Computed values

| compound | space group | theory | remark | result |
|---|---|---|---|---|
| Ag$_{2}$MgGaF$_{7}$ | No. 74 | r2SCAN | - | net magnetic moment 0.00 μB/formula unit |
| CrTaSe4 | Pmn21 | MS2 | another spin order may be lower | magnetic moment 2.87 μB per formula unit |
| Sc$_{2}$IBr$_{3}$ | No. 12 | r2SCAN+rVV10 | - | magnetic moment 0.00 μB/formula unit |
| LaTa$_{2}$NbN$_{6}$ | No. 62 | HSE06 | - | magnetic moment 0.00 μB/formula unit |
| Zr6Re6AlSi5 | P-62m | PBEsol | - | total spin moment per formula unit 0.00 μB |
| NaLaTi$_{2}$O$_{6}$ | No. 44 | r2SCAN | - | total magnetic moment 0.00 μB per formula unit |
| Li$_{3}$NiSb$_{4}$O$_{12}$ | No. 1 | r2SCAN | the magnetic order is undecided | net moment m per formula unit 0.00 μ_B |
| KSrBiO$_{3}$ | No. 147 | r2SCAN | - | magnetic moment per formula unit 0.00 μB |
| EuMn$_{2}$As$_{2}$ | No. 164 | r2SCAN | the magnetic order is undecided | total magnetic moment 6.99 μB/formula unit |
| Mg7Au2In | P4/mmm | r2SCAN+rVV10 | - | magnetic moment 0.00 μB per formula unit |
| FrGdHgSe$_{3}$ | No. 63 | r2SCAN+rVV10 | - | net magnetic moment 0.00 μB per formula unit |
| hexagonal Cd₃K₂RbSb₃ | P-62m | HSEsol | - | magnetic moment 0.00 μB per formula unit |